DFT results

r2SCAN run on GaAlS2Se [Cm] finished: volume of the conventional unit cell (10 atoms) = 231.3 Å³, volume per atom = 23.13 Å³
PBEsol run on orthorhombic V2Ti2C3N [Cmmm, orthorhombic] finished: volume of the conventional unit cell = 147.6 Å³, number of formula units Z = 2
LDA run on trigonal Nb2HfTe6 [P-31m, trigonal] finished: volume of the conventional unit cell (Z = 1) = 230.7 Å³
r2SCAN run on cubic Co16Nb6Si7 [Fm-3m, cubic] finished: volume of the conventional unit cell = 1392 Å³, number of formula units Z = 4
optB88-vdW run on tetragonal SnPd2Rh [P4/mmm, tetragonal] finished: volume of the conventional unit cell = 64.43 Å³, number of formula units Z = 1
LDA run on orthorhombic Ca3GeS [Pnma, orthorhombic] finished: volume of the conventional unit cell (Z = 4) = 529.1 Å³
r2SCAN run on rhombohedral TaLi2SbO6 [R3, rhombohedral] finished: volume of the conventional unit cell (hexagonal axes, 30 atoms) = 311.4 Å³
r2SCAN+rVV10 run on tetragonal Ac3BaSbTe3 [P4/mmm, tetragonal] finished: volume of the conventional unit cell (Z = 1) = 309.4 Å³
r2SCAN run on Co7H [R-3m] finished: volume of the conventional unit cell (hexagonal axes, Z = 3) = 234.7 Å³
r2SCAN run on Ag3C3N3Te2S [Cm] finished: volume of the conventional unit cell (Z = 2) = 648.5 Å³, volume per atom = 27.02 Å³
LAK run on orthorhombic Hf2ScKO6 [Pmm2, orthorhombic] finished: volume of the conventional unit cell (Z = 1) = 142.4 Å³, volume per atom = 14.24 Å³
r2SCAN+U run on CsNiO2 [C2/c] finished: volume of the conventional unit cell (16 atoms) = 353.3 Å³, volume per atom = 22.08 Å³